RbSbOSe (space group Cc) by r2SCAN+rVV10 -> rubidium electric field gradient (V_zz) 2.02 ×10²¹ V/m², η_Q(Rb) 0.55, magnitude of e²qQ/h at the Rb site 6.51 MHz, highest zero-field quadrupole resonance frequency of the Rb nuclei 3.41 MHz, antimony electric field gradient (V_zz) -32.0 ×10²¹ V/m², η_Q(Sb) 0.32
ordered Ag2In0.5Ga0.5 (space group C2/m) by DFT (r2SCAN) -> silver electric field gradient (V_zz) 1.99 ×10²¹ V/m², η_Q(Ag) 0.54, indium electric field gradient (V_zz) 10.6 ×10²¹ V/m², η_Q(In) 0.36, magnitude of e²qQ/h at the In site 197 MHz, highest zero-field quadrupole resonance frequency of the In nuclei 32.5 MHz
CoSmB5O10 (space group P21/c) by r2SCAN+U -> cobalt electric field gradient (V_zz) 7.71 ×10²¹ V/m², η_Q(Co) 0.79, magnitude of e²qQ/h at the Co site 78.3 MHz, highest zero-field quadrupole resonance frequency of the Co nuclei 15.7 MHz
sodium barium vanadium selenide Na2BaVSe4 (space group I-42m) by r2SCAN+rVV10 -> sodium electric field gradient (V_zz) 1.62 ×10²¹ V/m², η_Q(Na) 0.00, magnitude of e²qQ/h at the Na site 4.08 MHz, highest zero-field quadrupole resonance frequency of the Na nuclei 2.04 MHz, barium electric field gradient (V_zz) -5.97 ×10²¹ V/m², η_Q(Ba) 0.00
C14H6K2O18Tb2 (space group P-1) by r2SCAN+rVV10 -> potassium electric field gradient (V_zz) 1.99 ×10²¹ V/m², η_Q(K) 0.76, magnitude of e²qQ/h at the K site 2.91 MHz, highest zero-field quadrupole resonance frequency of the K nuclei 1.58 MHz
YZn4Ga2 intermetallic (space group Cmmm) by DFT (r2SCAN) -> yttrium electric field gradient (V_zz) 3.99 ×10²¹ V/m², η_Q(Y) 0.15, gallium electric field gradient (V_zz) 2.36 ×10²¹ V/m², η_Q(Ga) 0.28, magnitude of e²qQ/h at the Ga site 9.75 MHz, highest zero-field quadrupole resonance frequency of the Ga nuclei 4.94 MHz
FeBi2 intermetallic (space group I4/mcm) by DFT (r2SCAN) -> iron electric field gradient (V_zz) 1.81 ×10²¹ V/m², η_Q(Fe) 0.34, bismuth electric field gradient (V_zz) -30.5 ×10²¹ V/m², η_Q(Bi) 0.23, magnitude of e²qQ/h at the Bi site 311 MHz, highest zero-field quadrupole resonance frequency of the Bi nuclei 51.6 MHz
BaPtAl4 intermetallic (space group Pmma) by DFT (r2SCAN) -> barium electric field gradient (V_zz) -6.52 ×10²¹ V/m², η_Q(Ba) 0.87, magnitude of e²qQ/h at the Ba site 37.2 MHz, highest zero-field quadrupole resonance frequency of the Ba nuclei 20.8 MHz
barium protactinium oxide BaPa2O6 (space group P-3m1) by DFT (r2SCAN) -> barium electric field gradient (V_zz) -3.72 ×10²¹ V/m², η_Q(Ba) 0.00, magnitude of e²qQ/h at the Ba site 21.2 MHz, highest zero-field quadrupole resonance frequency of the Ba nuclei 10.6 MHz, protactinium electric field gradient (V_zz) -15.8 ×10²¹ V/m², η_Q(Pa) 0.00
SrRhCuZn intermetallic (space group R3m) by DFT (r2SCAN) -> strontium electric field gradient (V_zz) -9.39 ×10²¹ V/m², η_Q(Sr) 0.00, magnitude of e²qQ/h at the Sr site 69.2 MHz, highest zero-field quadrupole resonance frequency of the Sr nuclei 11.5 MHz, rhodium electric field gradient (V_zz) 6.16 ×10²¹ V/m², η_Q(Rh) 0.00
BaBeAsO4F (space group Cc) by DFT (r2SCAN) -> barium electric field gradient (V_zz) 9.91 ×10²¹ V/m², η_Q(Ba) 0.60, magnitude of e²qQ/h at the Ba site 56.6 MHz, highest zero-field quadrupole resonance frequency of the Ba nuclei 29.9 MHz, beryllium electric field gradient (V_zz) 0.045 ×10²¹ V/m², η_Q(Be) 0.38
W2CaSi2C (space group P4/mmm) by DFT (r2SCAN) -> silicon electric field gradient (V_zz) 0.10 ×10²¹ V/m², η_Q(Si) 0.00, carbon electric field gradient (V_zz) 2.95 ×10²¹ V/m², η_Q(C) 0.00
rubidium neodymium tin bromide RbNdSnBr6 (space group P312) by r2SCAN+rVV10 -> rubidium electric field gradient (V_zz) 0.57 ×10²¹ V/m², η_Q(Rb) 0.00, magnitude of e²qQ/h at the Rb site 1.85 MHz, highest zero-field quadrupole resonance frequency of the Rb nuclei 0.925 MHz, tin electric field gradient (V_zz) 0.143 ×10²¹ V/m², η_Q(Sn) 0.00
Sr2AmO4 (space group Pbam) by DFT (r2SCAN) -> strontium electric field gradient (V_zz) -4.96 ×10²¹ V/m², η_Q(Sr) 0.54, magnitude of e²qQ/h at the Sr site 36.6 MHz, highest zero-field quadrupole resonance frequency of the Sr nuclei 5.95 MHz
potassium beryllium scandium selenide KBeScSe3 (space group Cmcm) by DFT (r2SCAN) -> potassium electric field gradient (V_zz) -0.79 ×10²¹ V/m², η_Q(K) 0.50, magnitude of e²qQ/h at the K site 1.15 MHz, highest zero-field quadrupole resonance frequency of the K nuclei 0.597 MHz, beryllium electric field gradient (V_zz) -0.27 ×10²¹ V/m², η_Q(Be) 0.63
SrZn2InGe (space group I4mm) by DFT (r2SCAN) -> strontium electric field gradient (V_zz) 1.92 ×10²¹ V/m², η_Q(Sr) 0.00, magnitude of e²qQ/h at the Sr site 14.2 MHz, highest zero-field quadrupole resonance frequency of the Sr nuclei 2.36 MHz, zinc electric field gradient (V_zz) -3.24 ×10²¹ V/m², η_Q(Zn) 0.31